DFT results

Q: What does DFT-r2SCAN give for orthorhombic Fe7C3 (#62)?
A: The bulk modulus is 246 GPa.
As measured, Fe7C3 (phase not stated) has a bulk modulus of 201 GPa (ferromagnetic, K' fixed at 4, powder X-ray diffraction).